1. chalcostibite copper antimony disulfide, antimony-site tin, in the growth regime where the defect forms most readily: r2SCAN+rVV10 with HSE06 band edges defect formation energy ΔH$_D$,q (q = 0, E$_F$ = E$_V$) 1.01 eV, defect formation energy ΔH$_D$,q (q = -1, E$_F$ = E$_V$) 1.04 eV
2. MnRhS4 [P21/c]: r²SCAN CIELAB lightness 74, CIELAB a* 3, CIELAB b* (+ yellow, − blue) 5, C* value in CIELAB color space 6
3. rhombohedral Sc$_3$InS$_6$ [R3, No. 146], conduction electrons: HSE06 + spin-orbit coupling thermopower S with 1e+18 carriers/cm³ at 600 K -691 μV/K, thermopower S with 1e+19 carriers/cm³ at 600 K -492 μV/K, thermopower S with 1e+20 carriers/cm³ at 600 K -296 μV/K, thermopower S with 1e+21 carriers/cm³ at 600 K -112 μV/K
4. V2NiIr9 [P4/mmm]: r²SCAN mean atoms-in-molecules (AIM) charge on V 1.41 e, mean atoms-in-molecules (AIM) charge on Ni 0.38 e, mean atoms-in-molecules (AIM) charge on Ir -0.36 e
5. monoclinic V$_2$RuPt$_2$ [C2/m, No. 12]: r²SCAN 3d orbital population per V atom (occupied states) 3.8, band center ε_3d − E$_F$ of occupied V states -2.10 eV, 4d orbital population per Ru atom (occupied states) 7.3, band center ε_4d − E$_F$ of occupied Ru states -2.80 eV, 5d orbital population per Pt atom (occupied states) 8.8, band center ε_5d − E$_F$ of occupied Pt states -4.24 eV
6. h-boron nitride, aluminum–nitrogen defect pair ($\mathrm{Al_{B}}$–$\mathrm{N_{B}}$): HSE06 E(+2/+1) - E$_{VBM}$ 0.64 eV, E$_{CBM}$ - E(+2/+1) 4.91 eV, E(+1/0) - E$_{VBM}$ 2.26 eV, donor ionization energy (+1/0) 3.29 eV
7. InP (indium phosphide), diffusion of interstitial tungsten, 1+ charge state, unpaired electrons: 1: r²SCAN (remark: The search reached its limit of time before it had tried every likely hop, so a lower path is likelier than usual; If the spin changes on the way, to 3 unpaired electrons, the barrier in r2SCAN could be as low as 0.95 eV; If the spin changes on the way, to 3 unpaired electrons, the barrier in HSE06 could be as low as 0.78 eV) migration energy for three-dimensional diffusion 1.17 eV
8. triclinic Sc$_2$Al$_3$SiGe [P$\bar{1}$, No. 2], ordering with P$\bar{1}$ symmetry, 100% of pairs unlike: HSE06 electronic density of states near the Fermi level (within about 0.4 eV) 0.249 states/eV per atom
9. orthorhombic Fe$_5$B$_6$ (131) [Cmmm, No. 65], top layer B, then Fe$_2$B$_2$: r²SCAN surface energy 1.81 J/m2
10. orthorhombic NiCu$_5$Ga$_2$ [Pbam, No. 55]: r²SCAN ε$_2$^inter(3 eV) 8.1, ε$_2$^inter(5 eV) 7.7
11. triclinic C$_{13}$H$_9$NO$_4$ [P$\bar{1}$, No. 2]: r2SCAN+rVV10 mean atoms-in-molecules (AIM) charge on C 0.18 e, mean atoms-in-molecules (AIM) charge on H 0.08 e, mean atoms-in-molecules (AIM) charge on O -0.84 e, mean atoms-in-molecules (AIM) charge on N 0.27 e
12. walstromite (BaCa$_2$Si$_3$O$_9$), silicon-site phosphorus, Wyckoff 2i, at 0.23 0.74 0.48 in direct coordinates: r2SCAN with HSE06 band edges E(+1/-1) - E$_{VBM}$ 4.70 eV, E$_{CBM}$ - E(+1/-1) 1.81 eV